First-principles data

formula & symmetry & theory & remark & net moment per formula unit [μB] \\
\hline
Pd$_{2}$NaRb$_{3}$As$_{2}$ & Pm & r2SCAN+rVV10 & - & 0.44 \\
HfMgSc & P$\bar{3}$m1 & DFT (r2SCAN) & - & 0.00 \\
UFr$_{2}$S$_{3}$ & C2/m & r2SCAN+rVV10 & - & 2.00 \\
Bi3Fe3S8 & R-3m & PW91 & another spin order may be lower & 12.54 \\
Cu$_{3}$Pt$_{2}$Co & Pmmm & OFR2 & another spin order may be lower & 2.40 \\
Pd6FeCoAg4 & I4/mmm & DFT (LDA) & not the ground state & 6.06 \\
CeNaS$_{2}$ & R$\bar{3}$m & PBEsol+SOC & - & 0.95 \\
Au5Ni4 & C2/m & DFT (r2SCAN) & doubtful; another spin order may be lower & 1.93 \\